Simulation summary

Q: What does DFT-LDA give for CsCl-type NbRu?
A: The volume of the conventional unit cell is 30.25 Å³ and the number of formula units Z is 1.